Computed values

DFT (r2SCAN) gives orthorhombic Sr2Y2Cu2O7 (Ima2) a formation energy from the elements of -2.61 eV/atom. DFT (r2SCAN) predicts that orthorhombic Zr2ZnSi (Amm2) has an interband ε2 at 0.5 eV of 39, an interband ε2 at 0.75 eV of 22, an interband ε2 at 1 eV of 21, an interband ε2 at 1.25 eV of 16, an interband ε2 at 1.5 eV of 22 and an interband ε2 at 2 eV of 16. DFT (r2SCAN) predicts that tetragonal Mg2NbAg3 (P4/mmm) has a ρλ figure of merit for c-axis transport of 17.90 10⁻¹⁶ Ω m². r2SCAN+U shifted to the HSE06 gap predicts that orthorhombic Na2CoF4 (Pbam) has an E_onset (direct absorption, α = 1/μm) of 6.45 eV, a computed E_onset − Eg of 1.37 eV, an E_onset (direct absorption, α = 10/μm) of 7.93 eV, a direct optical absorption coefficient α at λ = 589 nm of 0.00 per μm and a theoretical maximum power conversion efficiency of a 0.5 μm thick solar cell from direct absorption of 0.0 %. r2SCAN+rVV10 predicts that trigonal InSnSb (P3m1) has a volume per atom of 28.9 Å3/atom. HSE06 with spin–orbit coupling gives holes in Pb(OH)Br (Pnma) a maximum S²σ/τ at 300 K of 14 ×10¹⁰ W/(m K² s), a maximum S²σ/τ at 600 K of 25 ×10¹⁰ W/(m K² s) and a maximum S²σ/τ at 900 K of 31 ×10¹⁰ W/(m K² s). SG4 predicts that CsLi5Bi2 (P3m1) has a wavenumber of the lowest-lying optical phonon at the Brillouin zone centre (negative if imaginary) of 23.67 cm⁻¹. r2SCAN+rVV10 gives the BeAl2O4 (101) (olivine type)–Ag (001) interface a separation between the metal and substrate slabs of 1.52 angstrom. DFT (r2SCAN) predicts that LaP5O14 (P21/c) (at 300 K) has a 90% quantile of the κL-weighted phonon frequency distribution of 471 cm⁻¹. DFT (r2SCAN) gives tetragonal CaRuPtSi2 (I-4m2) a density of states at the Fermi level with spin-orbit coupling of 0.28 per eV per atom and a cohesive energy with SOC of 5.47 eV/atom. r2SCAN+rVV10 gives K2InPuBr6 (P21/c) a formation energy from the elements of -1.71 eV/atom. r2SCAN+rVV10 gives cubic AgBi5S8 (F-43m) a volume per atom of 27.6 Å3/atom. r2SCAN+rVV10 gives monoclinic Cs2ZnSnSe4 (P2/c) a formation energy from the elements of -1.03 eV/atom. DFT (r2SCAN) predicts that orthorhombic Ba2InAl (Imm2) has an absorption cross section per unit volume of a small sphere in water from 400 to 700 nm of 17 μm²/μm³ and an absorption cross section per unit volume of a small sphere in water from 700 to 1350 nm of 6.8 μm²/μm³. DFT (r2SCAN) predicts that tetragonal Ba2BiO4 (I4/mmm) has a formation energy from the elements of -2.19 eV/atom. r2SCAN with spin–orbit coupling predicts that orthorhombic CuS2F (C222_1) (remark: The undoped crystal's own electrons and holes change the coefficient by 10 μV/K or more up to 10²¹ per cm³ at 300 K, up to 10²¹ at 600 K and up to 10²¹ at 900 K, and the second set's often at heavier doping and lower temperature too. Those values, of which some even have their sign reversed, hang on the overlap, and on giving electrons and holes the same relaxation time. r2SCAN can close a real gap. HSE06 gives these bands no gap) has an undoped conductivity σ divided by scattering time τ at 300 K of 87 ×10¹⁸ per Ω m s, an undoped conductivity σ divided by scattering time τ at 600 K of 88 ×10¹⁸ per Ω m s and an undoped conductivity σ divided by scattering time τ at 900 K of 89 ×10¹⁸ per Ω m s.